Calculated properties

| compound | space group | case | functional | remark | result |
|---|---|---|---|---|---|
| Ag4CdSi2S7 | Cc | vacant S site (VS), 4a position with (x, y, z) = (0.43, 0.28, 0.94) | r2SCAN with HSE06 band edges | further charges may be stable | transition level above valence band (+2/0) 0.83 eV; transition level below conduction band (+2/0) 1.55 eV; transition level above valence band (0/-1) 1.89 eV; transition level below conduction band (0/-1) 0.49 eV; transition level above valence band (-1/-2) 2.30 eV; transition level below conduction band (-1/-2) 0.08 eV |
| α-Al2O3 | R-3c | interstitial Ni | r2SCAN with HSE06 band edges | - | transition level above valence band (+1/0) 5.82 eV; transition level below conduction band (+1/0) 2.27 eV; transition level above valence band (0/-2) 7.44 eV; transition level below conduction band (0/-2) 0.65 eV |
| Cu2MgSiSe2S2 | Fmm2 | P on Si's site | HSE06 | - | transition level above valence band (+1/0) 1.45 eV; transition level below conduction band (+1/0) 0.96 eV; transition level above valence band (0/-1) 1.55 eV; transition level below conduction band (0/-1) 0.85 eV |
| amorphous HfO2 | - | F on O's site, mean over sites | r2SCAN | the same calculation in HSE06 failed its lab check; a learned potential made the glass | transition level above valence band (+1/0) 4.06 eV; transition level above valence band (0/-1) 3.95 eV; transition level above valence band (+1/-1) 4.01 eV |